* TbDyI6 in C2: r2SCAN+rVV10 hole effective mass at 12° from the normal to the ab plane 0.64 mₑ, m_h at 12° to [100] 1.8 mₑ, hole eff. mass (b direction) 4.0 mₑ
* NaCrHfTe4 in Cm: DFT (PBEsol) magnetization M 0.4 μ_B/atom
* lithium hexathiohypodiphosphate (Li4P2S6) in P-3m1, conduction electrons: HSE06 + spin-orbit coupling Seebeck coefficient at 900 K and a carrier concentration of 1e+18 cm⁻³ -707 μV/K, Seebeck coefficient at 900 K and a carrier concentration of 1e+19 cm⁻³ -509 μV/K, Seebeck coefficient at 900 K and a carrier concentration of 1e+20 cm⁻³ -313 μV/K, Seebeck coefficient at 900 K and a carrier concentration of 1e+21 cm⁻³ -133 μV/K
* indium monophosphide (InP), In_P defect: r2SCAN+rVV10 with HSE06 band edges unpaired electron count at charge +2 0.00, unpaired electron count at charge +1 1, unpaired electron count at charge 0 0.00, unpaired electron count at charge -1 1
* LaAu3Al4 in P4/mmm: r2SCAN meta-GGA G 40.0 GPa, elastic modulus 107 GPa, ν 0.33, crystal density 8.74 g cm⁻³, bulk modulus under hydrostatic loading 108 GPa, A^U 0.28
* CaLaNS in R3m, at 600 K: r2SCAN meta-GGA lattice thermal conductivity κ_L of an individual 100 nm crystallite along the a axis 2.2 W/(m·K), lattice thermal conductivity along the b axis within a single 100 nm grain 2.2 W/(m·K), κ_L along c in a single 100 nm grain 1.6 W/(m·K)
* GdYAl6 in P-6m2: r2SCAN meta-GGA average Bader charge of Gd 1.22 e, average Bader charge of Y 1.44 e, average Bader charge of Al -0.44 e
* ordered Ba0.25Sr0.75Cl2 in Pm-3m: r2SCAN+rVV10 m*_DOS (electrons) 1.2 mₑ, effective density of states at the conduction band edge at 300 K 3.3e+19 cm⁻³, spacing of the two lowest CBs 0.00 eV, hole effective mass m_p* 1.2 mₑ, valence-band density-of-states effective mass 4.2 mₑ, N_V (300 K) 2.2e+20 cm⁻³
* Sr3Pd2Bi3 in Cmcm: r2SCAN+rVV10 compression modulus 53 GPa
* CoRhF6 in P-1: r2SCAN+U linear strain along a (%) per 1% increase in volume 0.48, percentage b-axis strain at 1% volumetric strain 0.50, per cent change in c-axis length for a unit-cell volume change of 1 per cent 0.18
* ScRu3B4 in Cmcm: r2SCAN meta-GGA electronic density of states at the Fermi level N(E_F) 0.31 per eV per atom
* K3Na2SnP3 in Cmce: r2SCAN+rVV10 compression modulus 26 GPa